Simulation summary

At the PBEsol level, In$_{2}$W$_{2}$PC (space group Amm2) shows a unit cell volume of 199.5 Å³, a number of formula units Z of 2 and a volume per atom of 16.62 Å³.
At the rev-vdW-DF2 level, ordered MoS$_{0.5}$Te$_{1.5}$ (space group P$\bar{3}$m1) shows a volume of the unit cell of 279.7 Å³, a number of atoms in the cell of 12 and a volume per atom of 23.31 Å³.
According to r2SCAN, PbU (space group I4$_{1}$/amd) has a cell volume V of 215.3 Å³ and a number of formula units Z of 4.
At the PET-OMAD-S (machine-learned potential) level, wurtzite GaP (space group P63mc) shows a cell volume V (4 atoms) of 80.43 Å³ and a volume per atom of 20.11 Å³.
According to r2SCAN, Po$_{4}$S$_{5}$O$_{3}$ (space group P$\bar{4}$3m) has a conventional cell volume of 245.2 Å³ and a number of formula units Z of 1.
According to r²SCAN+rVV10, Bi3CuTe4Br2 (space group P31m) has a unit cell volume (10 atoms) of 341.4 Å³.
At the r2SCAN level, Zr2Ga (space group P63/mmc) shows a volume of the conventional unit cell of 119.9 Å³, a number of atoms in the cell of 6 and a volume per atom of 19.98 Å³.
At the r²SCAN+rVV10 level, Cd2SeS (space group Pna21) shows a unit cell volume of 426.7 Å³, a number of formula units Z of 4 and a volume per atom of 26.67 Å³.